- inverse spinel nickel aluminate in Imma: r2SCAN+U percentage change in lattice constant a for a volume change of 1% 0.32, per cent change in b-axis length for a unit-cell volume change of 1 per cent 0.23, percentage lattice strain Δc/c at 1% volume dilatation 0.45
- ordered AlSb0.5As0.5 in I-42d: r2SCAN+rVV10 percentage change in lattice constant a for a volume change of 1% 0.34, percentage lattice strain Δc/c at 1% volume dilatation 0.33
- Y2RhSi2 in C2/m: r2SCAN percentage change in lattice constant a for a volume change of 1% 0.39, per cent change in b-axis length for a unit-cell volume change of 1 per cent 0.28, percentage lattice strain Δc/c at 1% volume dilatation 0.33
- CuInSiTe4 in I-4: r2SCAN+rVV10 percentage change in lattice constant a for a volume change of 1% 0.37, percentage lattice strain Δc/c at 1% volume dilatation 0.26
- Ti2InN MAX phase: r2SCAN percentage change in lattice constant a for a volume change of 1% 0.36, percentage lattice strain Δc/c at 1% volume dilatation 0.28
- Cd2OS in I-42d: r2SCAN percentage change in lattice constant a for a volume change of 1% 0.34, percentage lattice strain Δc/c at 1% volume dilatation 0.32
- LaAuO3 in Pbcm: r2SCAN percentage change in lattice constant a for a volume change of 1% 0.48, per cent change in b-axis length for a unit-cell volume change of 1 per cent 0.39, percentage lattice strain Δc/c at 1% volume dilatation 0.13
- Ba4Ir3O10 in P21/c: r2SCAN percentage change in lattice constant a for a volume change of 1% 0.29, per cent change in b-axis length for a unit-cell volume change of 1 per cent 0.33, percentage lattice strain Δc/c at 1% volume dilatation 0.37
- EuRu2As2 in I4/mmm: r2SCAN percentage change in lattice constant a for a volume change of 1% 0.04, percentage lattice strain Δc/c at 1% volume dilatation 0.92
- Sc2Co3Si in P6_3/mmc: r2SCAN percentage change in lattice constant a for a volume change of 1% 0.28, percentage lattice strain Δc/c at 1% volume dilatation 0.43
- Ba2YFe3O8 in P4/mmm: r2SCAN+U percentage change in lattice constant a for a volume change of 1% 0.23, percentage lattice strain Δc/c at 1% volume dilatation 0.55
- CdInSbTe in R3m: r2SCAN+rVV10 percentage change in lattice constant a for a volume change of 1% 0.34, percentage lattice strain Δc/c at 1% volume dilatation 0.32
- LaBi2O4I in P4/mmm: r2SCAN percentage change in lattice constant a for a volume change of 1% 0.18, percentage lattice strain Δc/c at 1% volume dilatation 0.64
- α-molybdenum(VI) oxide: r2SCAN+rVV10 percentage change in lattice constant a for a volume change of 1% 0.89, per cent change in b-axis length for a unit-cell volume change of 1 per cent 0.00, percentage lattice strain Δc/c at 1% volume dilatation 0.12
- chalcopyrite copper gallium sulfide in I-42d: r2SCAN percentage change in lattice constant a for a volume change of 1% 0.35, percentage lattice strain Δc/c at 1% volume dilatation 0.31
- stillwellite-type barium borophosphate: r2SCAN percentage change in lattice constant a for a volume change of 1% 0.38, percentage lattice strain Δc/c at 1% volume dilatation 0.23